{"formula": "Ti3Mn8Al", "sg": "P3m1", "xc": "PBEsol", "conventional cell volume [Å³]": 144.3, "number of atoms in the cell": 12, "volume per atom [Å³]": 12.03}
{"formula": "InAl3PSb3", "sg": "Pmm2", "xc": "PBEsol", "unit cell volume (8 atoms) [Å³]": 223.3, "volume per atom [Å³]": 27.91}
{"formula": "Ti2W", "sg": "Cmcm", "xc": "HSE06", "unit cell volume (Z = 4) [Å³]": 197.2}
{"formula": "Sr2Ge3Se8", "sg": "C2/m", "xc": "HSE06", "volume of the unit cell (Z = 2) [Å³]": 698.8}
{"formula": "Ga4Sb3P", "sg": "P-43m", "xc": "LDA", "volume of the conventional unit cell (8 atoms) [Å³]": 204.8}
{"formula": "Mg3Hg4Cd8InS16", "sg": "P-4m2", "xc": "HSEsol", "unit cell volume (32 atoms) [Å³]": 784.0, "volume per atom [Å³]": 24.50}
{"formula": "Au4Ge5P3", "sg": "P1", "xc": "r2SCAN", "unit cell volume [Å³]": 247.7, "number of atoms in the cell": 12}
{"formula": "Nb3Ir2NiZnAl2", "sg": "Amm2", "xc": "HSE06", "cell volume V [Å³]": 270.0, "number of atoms in the cell": 18}
{"formula": "GaAl7N8", "sg": "Cm", "xc": "HSE06", "cell volume V (32 atoms) [Å³]": 336.0}
{"formula": "LiGaMo2O8", "sg": "P-1", "xc": "r2SCAN", "cell volume (Z = 2) [Å³]": 312.5}
{"formula": "ilmenite-type manganese metastannate", "xc": "PBEsol", "remark": "not the ground state", "cell volume V (hexagonal axes, Z = 6) [Å³]": 358.2, "volume per atom [Å³]": 11.94}
{"formula": "ZrTi", "sg": "P4/mmm", "xc": "LDA", "volume of the unit cell [Å³]": 37.62, "number of formula units Z": 1, "volume per atom [Å³]": 18.81}